Calculated properties

We ran DFT (r2SCAN) on Au$_{3}$MoZr$_{4}$ [P4/mmm, #123] and found that its plasma frequency is 3.55 eV, its rms Fermi velocity is 3.30 ×10⁵ m/s, its resistivity times mean free path is 13.8 ×10⁻¹⁶ Ω m², its lowest plasma frequency is 2.90 eV, its highest plasma frequency is 3.84 eV and its resistivity times mean free path along best axis is 12.0 ×10⁻¹⁶ Ω m².
We ran DFT (r2SCAN) on IrRu$_{5}$Sc$_{6}$ [Immm, #71] and found that its plasma frequency is 6.72 eV, its rms Fermi velocity is 6.79 ×10⁵ m/s, its resistivity times mean free path is 8.05 ×10⁻¹⁶ Ω m², its lowest plasma frequency is 6.48 eV, its highest plasma frequency is 7.11 eV and its resistivity times mean free path along best axis is 7.17 ×10⁻¹⁶ Ω m².
We ran DFT (r2SCAN) on AuMg$_{3}$Pt$_{2}$ [P4/mmm, #123] and found that its plasma frequency is 6.70 eV, its rms Fermi velocity is 10.8 ×10⁵ m/s, its resistivity times mean free path is 12.4 ×10⁻¹⁶ Ω m², its lowest plasma frequency is 6.22 eV, its highest plasma frequency is 7.58 eV and its resistivity times mean free path along best axis is 10.4 ×10⁻¹⁶ Ω m².
When SnZr$_{5}$ [Cmmm, #65] is calculated with DFT (r2SCAN), the plasma frequency is 2.87 eV, the rms Fermi velocity is 2.95 ×10⁵ m/s, the resistivity times mean free path is 18.3 ×10⁻¹⁶ Ω m², the lowest plasma frequency is 2.52 eV, the highest plasma frequency is 3.05 eV and the resistivity times mean free path along best axis is 16.1 ×10⁻¹⁶ Ω m².
We ran DFT (r2SCAN) on Al$_{12}$Ga$_{6}$Zn [R-3, #148] and found that its plasma frequency is 6.55 eV, its rms Fermi velocity is 8.72 ×10⁵ m/s, its resistivity times mean free path is 11.0 ×10⁻¹⁶ Ω m², its lowest plasma frequency is 6.32 eV, its highest plasma frequency is 6.66 eV and its resistivity times mean free path along best axis is 10.7 ×10⁻¹⁶ Ω m².
When CaGaO$_{6}$Te [P-31c, #163] is calculated with DFT (r2SCAN), the plasma frequency is 0.89 eV, the rms Fermi velocity is 0.78 ×10⁵ m/s, the resistivity times mean free path is 51.8 ×10⁻¹⁶ Ω m², the lowest plasma frequency is 0.73 eV, the highest plasma frequency is 1.15 eV and the resistivity times mean free path along best axis is 32.8 ×10⁻¹⁶ Ω m².
When Co$_{9}$MoV$_{2}$ [R3m, #160] is calculated with DFT (r2SCAN), the plasma frequency is 2.77 eV, the rms Fermi velocity is 2.26 ×10⁵ m/s, the resistivity times mean free path is 19.3 ×10⁻¹⁶ Ω m² and the spin polarisation of current is -38 %.
We ran DFT (r2SCAN) on YAu4Al2 [Pnma] and found that its plasma frequency is 3.93 eV, its rms Fermi velocity is 5.24 ×10⁵ m/s, its resistivity times mean free path is 18.0 ×10⁻¹⁶ Ω m², its lowest plasma frequency is 2.74 eV, its highest plasma frequency is 4.93 eV and its resistivity times mean free path along best axis is 12.2 ×10⁻¹⁶ Ω m².
We ran DFT (r2SCAN) on Ga$_{3}$Y$_{2}$Zn$_{2}$ [Cmcm, #63] and found that its plasma frequency is 3.04 eV, its rms Fermi velocity is 5.03 ×10⁵ m/s, its resistivity times mean free path is 29.1 ×10⁻¹⁶ Ω m², its lowest plasma frequency is 2.15 eV, its highest plasma frequency is 4.22 eV and its resistivity times mean free path along best axis is 15.8 ×10⁻¹⁶ Ω m².
We ran DFT (r2SCAN) on LaSi$_{10}$ [P6$_{3}$/mmc, #194] and found that its plasma frequency is 5.06 eV, its rms Fermi velocity is 7.31 ×10⁵ m/s, its resistivity times mean free path is 14.9 ×10⁻¹⁶ Ω m², its lowest plasma frequency is 3.89 eV, its highest plasma frequency is 6.83 eV and its resistivity times mean free path along best axis is 8.86 ×10⁻¹⁶ Ω m².
When Ge$_{3}$La$_{2}$Rh$_{4}$Si [P-4m2, #115] is calculated with DFT (r2SCAN), the plasma frequency is 4.04 eV, the rms Fermi velocity is 4.34 ×10⁵ m/s, the resistivity times mean free path is 13.9 ×10⁻¹⁶ Ω m², the lowest plasma frequency is 2.32 eV, the highest plasma frequency is 4.67 eV and the resistivity times mean free path along best axis is 10.6 ×10⁻¹⁶ Ω m².
When In$_{6}$LaSc$_{5}$ [Immm, #71] is calculated with DFT (r2SCAN), the plasma frequency is 2.94 eV, the rms Fermi velocity is 3.75 ×10⁵ m/s, the resistivity times mean free path is 25.3 ×10⁻¹⁶ Ω m², the lowest plasma frequency is 2.70 eV, the highest plasma frequency is 3.25 eV and the resistivity times mean free path along best axis is 21.9 ×10⁻¹⁶ Ω m².
When AuNpS$_{5}$Sr$_{2}$ [Cmc2$_{1}$, #36] is calculated with DFT (r2SCAN), the plasma frequency is 1.66 eV, the rms Fermi velocity is 3.44 ×10⁵ m/s, the resistivity times mean free path is 63.3 ×10⁻¹⁶ Ω m², the lowest plasma frequency is 0.09 eV, the highest plasma frequency is 2.49 eV and the resistivity times mean free path along best axis is 29.7 ×10⁻¹⁶ Ω m².
When Au$_{4}$BiY [F-43m, #216] is calculated with DFT (r2SCAN), the plasma frequency is 1.37 eV, the rms Fermi velocity is 3.49 ×10⁵ m/s and the resistivity times mean free path is 99.5 ×10⁻¹⁶ Ω m².
We ran DFT (r2SCAN) on C$_{3}$Cr$_{4}$Si$_{3}$Ti$_{2}$ [C2/c, #15] and found that its plasma frequency is 2.59 eV, its rms Fermi velocity is 2.45 ×10⁵ m/s, its resistivity times mean free path is 19.9 ×10⁻¹⁶ Ω m², its lowest plasma frequency is 1.90 eV, its highest plasma frequency is 2.97 eV and its resistivity times mean free path along best axis is 15.7 ×10⁻¹⁶ Ω m².
We ran DFT (r2SCAN) on CP$_{2}$Sc$_{6}$ [P2$_{1}$/c, #14] and found that its plasma frequency is 1.38 eV, its rms Fermi velocity is 1.65 ×10⁵ m/s, its resistivity times mean free path is 47.1 ×10⁻¹⁶ Ω m², its lowest plasma frequency is 1.21 eV, its highest plasma frequency is 1.47 eV and its resistivity times mean free path along best axis is 38.9 ×10⁻¹⁶ Ω m².